{"compound": "amorphous Zr60Ta34Si6", "method": "r²SCAN", "remark": "a learned potential made the glass", "phonon contribution to the entropy at 300 K [k_B per atom]": 4.73, "zero-point energy (ZPE) [meV per atom]": 25.5}
{"compound": "amorphous germanium-antimony-tellurium (14 at.% Ge, 5 at.% Sb and 81 at.% Te)", "method": "r2SCAN+rVV10", "remark": "a learned potential made the glass", "phonon contribution to the entropy at 300 K [k_B per atom]": 5.99, "zero-point energy (ZPE) [meV per atom]": 18.0}
{"compound": "amorphous As15S85", "method": "r2SCAN+rVV10", "remark": "a learned potential made the glass", "phonon contribution to the entropy at 300 K [k_B per atom]": 4.01, "zero-point energy (ZPE) [meV per atom]": 41.2}
{"compound": "amorphous Si₂₆.₄Al₁₄.₈O₂₆.₅N₃₂.₃", "method": "r2SCAN+rVV10", "remark": "a learned potential made the glass", "phonon contribution to the entropy at 300 K [k_B per atom]": 1.40, "zero-point energy (ZPE) [meV per atom]": 104}
{"compound": "amorphous Si:H (92 at.% Si and 8 at.% H, 2.207 g/cc)", "method": "r2SCAN+rVV10", "remark": "a learned potential made the glass", "phonon contribution to the entropy at 300 K [k_B per atom]": 2.37, "zero-point energy (ZPE) [meV per atom]": 69.4}
{"compound": "amorphous Si48Te52", "method": "r2SCAN+rVV10", "remark": "a learned potential made the glass", "phonon contribution to the entropy at 300 K [k_B per atom]": 4.34, "zero-point energy (ZPE) [meV per atom]": 37.3}
{"compound": "amorphous Hf₂₉.₃Zr₆.₆Y₂.₇O₃₂.₅N₂₈.₉", "method": "r2SCAN+rVV10", "remark": "a learned potential made the glass", "phonon contribution to the entropy at 300 K [k_B per atom]": 2.47, "zero-point energy (ZPE) [meV per atom]": 67.2}
{"compound": "amorphous antimony-tellurium-selenium (28 at.% Sb, 20 at.% Te and 52 at.% Se)", "method": "r2SCAN+rVV10", "remark": "a learned potential made the glass", "phonon contribution to the entropy at 300 K [k_B per atom]": 5.59, "zero-point energy (ZPE) [meV per atom]": 20.5}